First-principles data

Tm4N2S3 (space group C2/m) | DFT (r2SCAN) | effective mass of holes at 9° to the ab-plane normal 0.32 m₀ | hole effective mass along the b axis 1.2 m₀ | hole effective mass mh* at 9° from [100] 3.6 m₀
Sr2HfSe4 (space group Pbam, no. 55) | r2SCAN+rVV10 | hole effective mass along the b axis 0.45 m₀ | mh* (∥ c) 0.62 m₀ | effective mass of holes in the a direction 1.3 m₀
AgAlTeSe (space group Cc, no. 9) | r2SCAN+rVV10 | effective mass of holes at 22° to the bc-plane normal 0.30 m₀ | hole effective mass along the b axis 0.94 m₀ | hole effective mass at 22° from the c axis 1.3 m₀
Sr2SnF8 (space group Cm, no. 8) | DFT (r2SCAN) | hole effective mass mh* at 5° from [100] 4.4 m₀ | effective mass of holes at 5° to the ab-plane normal 30 m₀